Calculated properties

| formula | space group | functional | quasiparticle band gap from QSGW including vertex corrections [eV] | minimum direct band gap from QSGW with vertex corrections [eV] | observed |
|---|---|---|---|---|---|
| Mg2Si | Fm-3m, No. 225 | QSGW with the vertex | 0.77 | 2.61 | band gap = 0.77 eV (antifluorite, 0 K, indirect), smallest direct gap = 2.27 eV (antifluorite, E0 transition at k = 0, tentative assignment, electroreflectance) |